## triclinic C14H14ClNO4 in P-1, triclinic
r²SCAN+rVV10 results
average QTAIM atomic volume of C: 8.6 Å³
average QTAIM atomic volume of H: 6.4 Å³
average QTAIM atomic volume of O: 14.6 Å³
average QTAIM atomic volume of N: 14.0 Å³
average QTAIM atomic volume of Cl: 30.0 Å³

## orthorhombic RhPdZnIn in Pmmm, orthorhombic
r2SCAN results
average QTAIM atomic volume of Rh: 17.6 Å³
average QTAIM atomic volume of Pd: 17.2 Å³
average QTAIM atomic volume of Zn: 11.9 Å³
average QTAIM atomic volume of In: 14.5 Å³

## orthorhombic Ca2Co5Ge4 in Fmmm, orthorhombic
r2SCAN results
average QTAIM atomic volume of Ca: 13.6 Å³
average QTAIM atomic volume of Co: 15.3 Å³
average QTAIM atomic volume of Ge: 18.1 Å³

## Y4NiZn in F-43m
r2SCAN results
average QTAIM atomic volume of Y: 21.0 Å³
average QTAIM atomic volume of Ni: 30.3 Å³
average QTAIM atomic volume of Zn: 30.2 Å³

## orthorhombic Fe8RhS8 in Fmmm, orthorhombic
r2SCAN results
average QTAIM atomic volume of Fe: 11.5 Å³
average QTAIM atomic volume of Rh: 15.9 Å³
average QTAIM atomic volume of S: 21.6 Å³

## tetragonal NiPd3Se4 in P4_2/m, tetragonal
r2SCAN results
average QTAIM atomic volume of Ni: 13.5 Å³
average QTAIM atomic volume of Pd: 19.2 Å³
average QTAIM atomic volume of Se: 21.0 Å³

## Ba2GaSbAs in P21/m
r²SCAN+rVV10 results
average QTAIM atomic volume of Ba: 30.6 Å³
average QTAIM atomic volume of Ga: 24.4 Å³
average QTAIM atomic volume of Sb: 49.1 Å³
average QTAIM atomic volume of As: 37.6 Å³

## rhombohedral LaNiPdZn in R3m, rhombohedral
r2SCAN results
average QTAIM atomic volume of La: 22.6 Å³
average QTAIM atomic volume of Ni: 17.1 Å³
average QTAIM atomic volume of Pd: 21.7 Å³
average QTAIM atomic volume of Zn: 15.7 Å³

## monoclinic Ta4Nb3W2 in C2/m, monoclinic
r2SCAN results
average QTAIM atomic volume of Ta: 17.6 Å³
average QTAIM atomic volume of Nb: 16.0 Å³
average QTAIM atomic volume of W: 19.4 Å³

## Cr2Pd4Cu3 in C2/m
r2SCAN results
average QTAIM atomic volume of Cr: 10.7 Å³
average QTAIM atomic volume of Pd: 16.5 Å³
average QTAIM atomic volume of Cu: 12.0 Å³

## monoclinic La3Fe2Si4 in C2/m, monoclinic
r2SCAN results
average QTAIM atomic volume of La: 22.6 Å³
average QTAIM atomic volume of Fe: 15.4 Å³
average QTAIM atomic volume of Si: 23.0 Å³

## Cu4InAl in F-43m
r2SCAN results
average QTAIM atomic volume of Cu: 13.2 Å³
average QTAIM atomic volume of In: 17.6 Å³
average QTAIM atomic volume of Al: 11.9 Å³

## triclinic NiRh2F12 in P-1, triclinic
r²SCAN+U+rVV10 results
average QTAIM atomic volume of Ni: 8.4 Å³
average QTAIM atomic volume of Rh: 9.6 Å³
average QTAIM atomic volume of F: 12.8 Å³

## orthorhombic Sr4Pd3Ge in Pmm2, orthorhombic
r2SCAN results
average QTAIM atomic volume of Sr: 21.8 Å³
average QTAIM atomic volume of Pd: 35.2 Å³
average QTAIM atomic volume of Ge: 34.4 Å³

## YScRhPd in F-43m
r2SCAN results
average QTAIM atomic volume of Y: 14.2 Å³
average QTAIM atomic volume of Sc: 11.3 Å³
average QTAIM atomic volume of Rh: 26.0 Å³
average QTAIM atomic volume of Pd: 24.3 Å³

## tetragonal RbLaGe(CN2)4 in I-4, tetragonal
r2SCAN results
average QTAIM atomic volume of Rb: 29.2 Å³
average QTAIM atomic volume of La: 18.6 Å³
average QTAIM atomic volume of Ge: 9.0 Å³
average QTAIM atomic volume of C: 7.3 Å³
average QTAIM atomic volume of N: 19.3 Å³